{"formula": "Pt2B(0001) (P6_3/mmc) covered by NbP(101) (I4_1md)", "xc": "r²SCAN+rVV10", "work of separation [J/m²]": 3.62, "shortest distance across [Å]": 2.31, "contact potential [eV]": -0.949}
{"formula": "P4/mbm Ta3B2(110) on Pm-3m NbIr3(110)", "xc": "r²SCAN+rVV10", "work of separation [J/m²]": 5.69, "shortest distance across [Å]": 2.42, "contact potential [eV]": 0.27}
{"formula": "InGaO3(11-20) (P6_3/mmc) covered by PtAs2(100) (Pa-3)", "xc": "r²SCAN+rVV10", "work of separation [J/m²]": 1.28, "shortest distance across [Å]": 1.79, "interface dipole [eV]": 1.23}
{"formula": "Co(0001) on MgO(001) (rock salt structure)", "xc": "r²SCAN+rVV10", "remark": "this method failed a lab check: a work of adhesion's change between two substrates", "work of separation [J/m²]": 0.970, "work of adhesion (at most twice the metal's surface energy) [J/m²]": 0.974, "contact angle [degrees]": 128}
{"formula": "interface between Cd(0001) and SnO2(110)", "xc": "r²SCAN+rVV10", "remark": "this method failed a lab check: a work of adhesion's change between two substrates", "work of separation [J/m²]": 1.08, "work of adhesion (at most twice the metal's surface energy) [J/m²]": 0.919, "contact angle [degrees]": 0}
{"formula": "Fm-3m MgS(100) on P63/mmc BN(0001), fit 2", "xc": "r²SCAN+rVV10", "work of separation [J/m²]": 0.322, "shortest distance across [Å]": 3.53, "interface dipole [eV]": 0.307}
{"formula": "I4/mmm HfH2(112) on C2/c LiTa3O8(010)", "xc": "r²SCAN+rVV10", "remark": "this method failed a lab check: work of separation", "work of separation [J/m²]": 2.17}
{"formula": "Cs2O(10-14) (R-3m) covered by In4Se3(010) (Pnnm)", "xc": "r²SCAN+rVV10", "work of separation [J/m²]": 0.523, "shortest distance across [Å]": 2.02, "interface dipole [eV]": 2.34}
{"formula": "Cmcm HfSi2(010) on Fd-3m YNi2(100)", "xc": "r²SCAN+rVV10", "work of separation [J/m²]": 4.29, "shortest distance across [Å]": 2.24, "contact potential [eV]": 0.46}
{"formula": "BaSiF6(11-20) (R-3m) covered by Ag3Sn(001) (Pmmn)", "xc": "r²SCAN+rVV10", "remark": "this method failed a lab check: work of separation", "work of separation [J/m²]": 0.38}
{"formula": "CdSnAs2(110) (I-42d) covered by RbTbSe2(10-14) (R-3m)", "xc": "r²SCAN+rVV10", "work of separation [J/m²]": 0.542, "shortest distance across [Å]": 2.68, "interface dipole [eV]": -0.983}
{"formula": "CaMg2N2(10-11) (P-3m1) covered by HfZrO4(101) (P-1) [baddeleyite (-101)]", "xc": "r²SCAN+rVV10", "work of separation [J/m²]": 1.64, "shortest distance across [Å]": 2.00, "interface dipole [eV]": 0.51}
{"formula": "P42/nmc HfO2(001) on Fd-3m Ca2Ta2O7(110), fit 2", "xc": "r²SCAN+rVV10", "work of separation [J/m²]": 1.22, "shortest distance across [Å]": 2.03, "interface dipole [eV]": 1.54}
{"formula": "KSmS2(10-14) (R-3m) covered by TlCl(100) (Pm-3m)", "xc": "r²SCAN+rVV10", "work of separation [J/m²]": 0.238, "shortest distance across [Å]": 3.08, "interface dipole [eV]": -0.128}
{"formula": "P-3m1 BaMg2As2(0001) on Fd-3m Ge(111)", "xc": "r²SCAN+rVV10", "work of separation [J/m²]": 1.14, "shortest distance across [Å]": 2.54, "interface dipole [eV]": -1.16}
{"formula": "interface between TiAl(101) and AlF3(01−12)", "xc": "r²SCAN+rVV10", "remark": "this method failed a lab check: a work of adhesion's change between two substrates", "work of separation [J/m²]": 0.850, "work of adhesion (at most twice the metal's surface energy) [J/m²]": 0.848, "contact angle [degrees]": 126}
{"formula": "interface between Cu3Au(111) and CoSi(110)", "xc": "r²SCAN+rVV10", "work of separation [J/m²]": 2.76, "work of adhesion (at most twice the metal's surface energy) [J/m²]": 2.76, "spacing [Å]": 1.61}
{"formula": "AlN(11-20) (P6_3mc) covered by HfO2(010) (Pbca)", "xc": "r²SCAN+rVV10", "work of separation [J/m²]": 4.76, "shortest distance across [Å]": 1.77, "interface dipole [eV]": 0.73}
{"formula": "NiWO4(120) (P2/c) covered by Ni2Si(001) (Pnma)", "xc": "r²SCAN+rVV10", "remark": "this method failed a lab check: work of separation", "work of separation [J/m²]": 1.38}
{"formula": "PtAs2(100) (Pa-3) covered by Rh2S3(100) (Pbcn)", "xc": "r²SCAN+rVV10", "work of separation [J/m²]": 2.35, "shortest distance across [Å]": 2.37, "interface dipole [eV]": 0.14}
{"formula": "ZnO2H2(001) (P2_12_12_1) covered by TaN(11-20) (P-6m2)", "xc": "r²SCAN+rVV10", "remark": "this method failed a lab check: work of separation", "work of separation [J/m²]": 2.78}
{"formula": "NiF2(100) (P4_2/mnm) covered by SrS(100) (Fm-3m)", "xc": "r²SCAN+rVV10", "work of separation [J/m²]": 0.405, "shortest distance across [Å]": 2.52, "interface dipole [eV]": -0.931}
{"formula": "LaCu2(0001) (P6/mmm) covered by PdCoO2(0001) (R-3m)", "xc": "r²SCAN+rVV10", "work of separation [J/m²]": 5.07, "shortest distance across [Å]": 2.22, "contact potential [eV]": 5.13}
{"formula": "LiB3O5(100) (Pna2_1) covered by HfO2(110) (Pca2_1)", "xc": "r²SCAN+rVV10", "work of separation [J/m²]": 1.94, "shortest distance across [Å]": 1.45, "interface dipole [eV]": -1.20}